First-principles data

r²SCAN run on Pb2Y2O7 (Fd-3m) finished: computed electronic band gap = 1.52 eV